First-principles data

r2SCAN run on orthorhombic GaZn2Zr2 (Cmmm, No. 65) finished: unit-cell volume = 175.6 Å³, number of atoms in the cell = 10, volume per atom = 17.56 Å³
PBEsol run on tetragonal GeGaInSe4 (I-4m2, No. 119) finished: unit cell volume (14 atoms) = 319.6 Å³
r²SCAN+rVV10 run on tetragonal Ga2BaTe4 (I-4, No. 82) finished: unit cell volume (Z = 2) = 506.1 Å³
PBE+U run on monoclinic FeLi4Te3O12 (P2, No. 3) finished: cell volume V = 226.6 Å³, number of atoms in the cell = 20
SevenNet-0 (machine-learned potential) run on tetragonal TaSi2 (tantalum disilicide) (I4/mmm, No. 139) finished: volume of the unit cell (6 atoms) = 90.16 Å³
MS1 run on WC-type molybdenum phosphide finished: cell volume V = 28.68 Å³, number of formula units Z = 1, volume per atom = 14.34 Å³
HSE06 run on Hf3Ru6InGa2 (Immm) finished: cell volume V = 374.0 Å³, number of atoms in the cell = 24
r²SCAN+rVV10 run on triclinic TlSb3N36 (P1, No. 1) finished: volume of the unit cell (40 atoms) = 537.6 Å³
r2SCAN run on Lu2BiPO6 (R3m) (remark: doubtful: two programs disagree under PBEsol) finished: conventional cell volume (hexagonal axes, 30 atoms) = 496.1 Å³
r²SCAN+rVV10 run on trigonal HfZrS3Se (P3m1, No. 156) finished: cell volume V = 139.8 Å³, number of formula units Z = 1
r2SCAN run on cubic MoW7 (Im-3m, No. 229) finished: volume of the conventional unit cell = 254.2 Å³, number of atoms in the cell = 16
PET-OMat-S (machine-learned potential) run on Ba2SrCaTe4 (P2/m) finished: volume of the conventional unit cell = 318.5 Å³, number of atoms in the cell = 8